DFT results

tetragonal Ba4GeBi4 (P4_2/nmc, tetragonal) was studied in r2SCAN+rVV10, where its nearest-neighbour Ge–Bi distance equals 2.80 Å and its nearest-neighbour Ba–Ge distance equals 3.43 Å.

trigonal Ca3LaPt8 (P3m1, trigonal) was studied in r2SCAN, where its nearest-neighbour Pt–Pt distance equals 2.69 Å, its nearest-neighbour Ca–Pt distance equals 3.14 Å and its nearest-neighbour La–Pt distance equals 3.17 Å.